Calculated properties

Q: What does r2SCAN + spin-orbit coupling give for holes in MgAs4 (P41212) (remark: The undoped crystal's own electrons and holes change the coefficient by 10 μV/K or more up to 10¹⁸ per cm³ at 900 K, and the second set's often at heavier doping and lower temperature too. Those values hang on the gap, and on giving electrons and holes the same relaxation time. r2SCAN usually makes a gap too narrow. HSE06 gives these bands a gap of 1.45 eV)?
A: The Seebeck coefficient at 600 K (doping 1e+18 per cm³) is 700 μV/K, the Seebeck coefficient at 600 K (doping 1e+19 per cm³) is 502 μV/K, the Seebeck coefficient at 600 K (doping 1e+20 per cm³) is 308 μV/K and the Seebeck coefficient at 600 K (doping 1e+21 per cm³) is 127 μV/K.